Task: estimate the r2SCAN meta-GGA result for CaLa2MgCo [P4/mmm].
Answer: mean net atomic charge of Ca from Bader analysis 0.92 e, mean net atomic charge of La from Bader analysis 0.57 e, mean net atomic charge of Mg from Bader analysis 0.72 e and mean net atomic charge of Co from Bader analysis -2.60 e

Q: What does r²SCAN+rVV10 give for C13H10Cl2N2PtS [P-1]?
A: The mean net atomic charge of N from Bader analysis is -0.58 e, the mean net atomic charge of H from Bader analysis is 0.08 e, the mean net atomic charge of Pt from Bader analysis is 0.56 e, the mean net atomic charge of C from Bader analysis is 0.04 e, the mean net atomic charge of S from Bader analysis is 0.13 e and the mean net atomic charge of Cl from Bader analysis is -0.40 e.

Q: What does r2SCAN meta-GGA give for Cu3Cr9Se16 [R3m]?
A: The mean net atomic charge of Cu from Bader analysis is 0.50 e, the mean net atomic charge of Cr from Bader analysis is 1.23 e and the mean net atomic charge of Se from Bader analysis is -0.79 e.

Task: estimate the r2SCAN meta-GGA result for Li2ZrTeO6 [R3].
Answer: mean net atomic charge of Li from Bader analysis 0.90 e, mean net atomic charge of Zr from Bader analysis 2.72 e, mean net atomic charge of Te from Bader analysis 3.51 e and mean net atomic charge of O from Bader analysis -1.34 e

Q: What does r2SCAN meta-GGA give for PrRu2Si2 [I4/mmm]?
A: The mean net atomic charge of Pr from Bader analysis is 1.64 e, the mean net atomic charge of Ru from Bader analysis is -1.04 e and the mean net atomic charge of Si from Bader analysis is 0.22 e.

Q: What does r²SCAN+U give for NiCr2O6 [P-1]?
A: The mean net atomic charge of Ni from Bader analysis is 1.41 e, the mean net atomic charge of Cr from Bader analysis is 2.14 e and the mean net atomic charge of O from Bader analysis is -0.95 e.

Task: estimate the r²SCAN+rVV10 result for C12H6O4S4 [P21/c].
Answer: mean net atomic charge of C from Bader analysis -0.12 e, mean net atomic charge of H from Bader analysis 0.13 e, mean net atomic charge of O from Bader analysis -1.36 e and mean net atomic charge of S from Bader analysis 1.53 e

Task: estimate the r²SCAN+rVV10 result for Rb2MnTiS4 [Fddd].
Answer: mean net atomic charge of Rb from Bader analysis 0.84 e, mean net atomic charge of Mn from Bader analysis 1.13 e, mean net atomic charge of Ti from Bader analysis 1.76 e and mean net atomic charge of S from Bader analysis -1.14 e